Computed values

According to PW91, AlLu2Mg (Fm-3m) has a cell volume V of 370.5 Å³, a number of atoms in the cell of 16 and a volume per atom of 23.16 Å³.
At the DFT (PBEsol) level, SnHgLi2S2Te2 (Fmm2) (remark: doubtful: it relaxed to a cell whose proportions differ from the given one's by over 8%) shows a volume of the conventional unit cell of 855.0 Å³ and a number of atoms in the cell of 32.
According to DFT (r2SCAN), ZnPt2IrSc4 (R-3m) has a conventional cell volume (hexagonal axes, Z = 3) of 421.4 Å³.
According to DFT (r2SCAN), InMg3 (P63/mmc) has a unit cell volume (Z = 2) of 177.8 Å³.
At the PET-OMat-S+D3(BJ) (machine-learned potential) level, AlInAu2Te4 (I-4) shows a unit cell volume of 500.7 Å³ and a number of formula units Z of 2.
At the PET-OMat-S (machine-learned potential) level, SnCoFeCr (F-43m) shows a conventional cell volume (Z = 4) of 224.1 Å³ and a volume per atom of 14.00 Å³.
According to DFT (r2SCAN), VTi3C4 (Pm-3m) has a cell volume V (8 atoms) of 78.32 Å³.
At the DFT (PBE) level, Al2Ni5Pt (R-3m) shows a unit cell volume (hexagonal axes) of 291.0 Å³, a number of formula units Z of 3 and a volume per atom of 12.12 Å³.
At the SevenNet-l3i5 (machine-learned potential) level, AlVSc2O6 (R3) shows a volume of the conventional unit cell (hexagonal axes) of 320.7 Å³ and a number of formula units Z of 3.
At the BEEF-vdW level, Ti3Si4C7 (R3m) shows a conventional cell volume (hexagonal axes, 42 atoms) of 488.5 Å³.
According to MACE-MPA-0 (machine-learned potential), IrRu (P4/mmm) has a unit cell volume of 28.40 Å³, a number of atoms in the cell of 2 and a volume per atom of 14.20 Å³.
At the hybrid DFT (HSE06) level, Ca2InSbO6 (R3) shows a cell volume V (hexagonal axes, 30 atoms) of 384.4 Å³ and a volume per atom of 12.81 Å³.
According to rev-vdW-DF2, CdI2-type silicon(IV) sulfide has a volume of the conventional unit cell (3 atoms) of 54.69 Å³.
According to DFT (r2SCAN), aragonite calcium carbonate (Pnma) has a cell volume V of 227.6 Å³, a number of atoms in the cell of 20 and a volume per atom of 11.38 Å³.
According to DFT (PBE), Ni3CoSi8 (C2/m) has a conventional cell volume (Z = 2) of 320.0 Å³ and a volume per atom of 13.33 Å³.
According to r2SCAN+D3(BJ), ZnS (zinc monosulfide) (P63/mmc) has a cell volume of 64.47 Å³ and a number of atoms in the cell of 4.
At the PW91 level, cubic spinel cadmium indium oxide shows a unit cell volume (56 atoms) of 810.7 Å³.
At the DFT (PBEsol) level, tetragonal diplatinum silicide shows a volume of the conventional unit cell of 91.80 Å³ and a number of atoms in the cell of 6.
According to DFT (r2SCAN), MoNbLaNaO6 (P21) has a cell volume (20 atoms) of 252.6 Å³ and a volume per atom of 12.63 Å³.
According to DFT (r2SCAN), CoTa2 (I4/mcm) has a unit-cell volume of 183.6 Å³, a number of atoms in the cell of 12 and a volume per atom of 15.30 Å³.
At the MACE-MPA-0+D3(BJ) (machine-learned potential) level, In3Al2SbAs4 (Cm) shows a volume of the unit cell of 540.8 Å³ and a number of atoms in the cell of 20.
According to hybrid DFT (HSE06), HfAg2Cs2S4 (C222) has a unit cell volume (18 atoms) of 542.5 Å³ and a volume per atom of 30.14 Å³.
At the BEEF-vdW level, calcium ferrite-type strontium indium oxide shows a conventional cell volume (28 atoms) of 389.5 Å³ and a volume per atom of 13.91 Å³.
At the PET-MAD-S 1.6 (machine-learned potential) level, CaBaNH (P63mc) shows a unit cell volume of 152.7 Å³ and a number of formula units Z of 2.